DFT results

Ru2ZrHfSb2 [P-4m2, no. 115], -1.2% uniaxial deformation along [110] by HSEsol -> density of states within about 0.2 eV of the Fermi energy 1.000 states/eV per atom, energy relative to the unstrained structure 1.490 meV per atom, stress along the uniaxial loading direction (positive for tension) -2.051 GPa
ZnPtHfMg [F-43m, no. 216], ε_biax = -1.5% in the (001) plane by DFT (r2SCAN) -> density of states within about 0.2 eV of the Fermi energy 0.412 states/eV per atom, average Fermi velocity 4.469 10⁵ m/s, energy relative to the unstrained structure 2.182 meV per atom, average in-plane stress (tensile positive) -1.543 GPa
TiCoPtZn [F-43m] by LDA (VWN) (remark: not the ground state) -> density of states within about 0.2 eV of the Fermi energy 0.636 states/eV per atom, average Fermi velocity 2.936 10⁵ m/s, spin polarization around the Fermi energy 15.00 %, largest atomic spin magnetic moment 0.784 μ_B
cubic AlPt3, -2.25% uniaxial deformation along [111] by DFT (LDA) -> density of states within about 0.2 eV of the Fermi energy 0.635 states/eV per atom, average Fermi velocity 3.977 10⁵ m/s, energy relative to the unstrained structure 7.806 meV per atom, stress along the uniaxial loading direction (positive for tension) -7.962 GPa
Ta3PtN [Pm-3m], on the lattice of V3PtN by DFT (LDA) -> density of states within about 0.2 eV of the Fermi energy 0.592 states/eV per atom
L12 Co3Nb, +0.8% uniaxial deformation along [001] by WC -> density of states within about 0.2 eV of the Fermi energy 0.989 states/eV per atom, average Fermi velocity 2.605 10⁵ m/s
CoVAs(001) surface [Pnma, no. 62], 13.7 Å thick film by DFT (LDA) -> density of states within about 0.2 eV of the Fermi energy 1.065 states/eV per atom, spin polarization around the Fermi energy -10.55 %, largest atomic spin magnetic moment 0.702 μ_B
Ti4C2SbTe [P-6m2] by MS2 -> density of states within about 0.2 eV of the Fermi energy 0.548 states/eV per atom
PtBa4P [P2/m, no. 10], +1% biaxial strain parallel to (010), zero out-of-plane strain by DFT-PBEsol -> density of states within about 0.2 eV of the Fermi energy 0.680 states/eV per atom, energy relative to the unstrained structure 0.917 meV per atom, average in-plane stress (tensile positive) 0.312 GPa
Zn3Ni2IrZr3 [P-62m, no. 189] by DFT (LDA) -> density of states within about 0.2 eV of the Fermi energy 0.702 states/eV per atom
PtZr3Hf3Sb2 [P-62m, no. 189], ε_biax = -1% in the (0001) plane by hybrid DFT (HSE06) -> density of states within about 0.2 eV of the Fermi energy 0.472 states/eV per atom, energy relative to the unstrained structure 3.421 meV per atom, average in-plane stress (tensile positive) -2.613 GPa
Na3ReH6 [Fm-3m] by SCAN -> density of states within about 0.2 eV of the Fermi energy 0.406 states/eV per atom, spin polarization around the Fermi energy -100 %, largest atomic spin magnetic moment 1.874 μ_B
Mo5Ta [Cmmm, no. 65], ε_biax = -1% in the (001) plane by DFT (r2SCAN) -> density of states within about 0.2 eV of the Fermi energy 0.466 states/eV per atom, energy relative to the unstrained structure 4.455 meV per atom, average in-plane stress (tensile positive) -4.664 GPa
InAl2P2Bi [Imm2, no. 44] by WC -> density of states within about 0.2 eV of the Fermi energy 0.040 states/eV per atom
IrRu [P3m1, no. 156] by DFT (r2SCAN) -> density of states within about 0.2 eV of the Fermi energy 0.846 states/eV per atom, polarization-averaged intraband plasma energy 8.767 eV, intraband plasma energy for polarisation parallel to the basal plane 9.547 eV, c-axis Drude plasma frequency 6.949 eV, ρ × λ (directional average) 4.772 10⁻¹⁶ Ω m², basal-plane ρλ 4.003 10⁻¹⁶ Ω m²
PbCd2SeTe2 [I4/mmm] by DFT (r2SCAN) -> density of states within about 0.2 eV of the Fermi energy 0.241 states/eV per atom
In2Hf6N(0001) surface [P-3m1, no. 164], 5.1 Å thick film by hybrid DFT (HSE06) -> density of states within about 0.2 eV of the Fermi energy 0.926 states/eV per atom
BiIn4 [P-3m1, no. 164] by DFT-PBEsol -> density of states within about 0.2 eV of the Fermi energy 0.431 states/eV per atom
CuNiAs2 [P-3m1, no. 164] by MS2 -> density of states within about 0.2 eV of the Fermi energy 0.350 states/eV per atom, average Fermi velocity 7.067 10⁵ m/s
W3Al4 [I4/mmm] by hybrid DFT (HSE06) -> density of states within about 0.2 eV of the Fermi energy 0.431 states/eV per atom
Cu2SrSi [P6_3/mmc, no. 194] by DFT-PBEsol -> density of states within about 0.2 eV of the Fermi energy 0.360 states/eV per atom, isotropic shear modulus μ (Hill approximation) 34.07 GPa, polycrystalline Young's modulus (Hill) 87.93 GPa, C11 172.9 GPa, C12 63.86 GPa, C13 20.90 GPa
Zn3S2Se [Immm, no. 71] by vdW-DF3-opt2 -> density of states within about 0.2 eV of the Fermi energy 0.231 states/eV per atom
Al2PtCo3Ir2 [Pmmm, no. 47] by DFT (r2SCAN) -> density of states within about 0.2 eV of the Fermi energy 0.478 states/eV per atom, spin polarization around the Fermi energy -40.32 %, largest atomic spin magnetic moment 1.972 μ_B
VTi3C2P2 [P3m1, no. 156] by HSE12 -> density of states within about 0.2 eV of the Fermi energy 0.277 states/eV per atom